First-principles data

FeTiSbO6 (P42nm) by DFT-HSE06 => maximum atomic magnetic moment μ_max 4.08 μ_B, net magnetization 0.00 T, energy by which FM order is favored over the best competing order -8 meV per magnetic atom
MgVSi2O6 (C2/c) by r2SCAN+U => maximum atomic magnetic moment μ_max 2.22 μ_B, net magnetization 0.00 T, energy by which FM order is favored over the best competing order -120.4 meV per magnetic atom
CaLaNiTaO6 (P2_1) by r2SCAN+U => maximum atomic magnetic moment μ_max 1.70 μ_B, net magnetization 0.00 T, energy by which FM order is favored over the best competing order -6 meV per magnetic atom
TiFeAl (P-3m1) by DFT-r2SCAN (remark: the magnetic order is undecided) => maximum atomic magnetic moment μ_max 1.50 μ_B, net magnetization 0.00 T, magnitude of the spin polarisation of the Fermi-level density of states 0.00 %, energy by which FM order is favored over the best competing order -2 meV per magnetic atom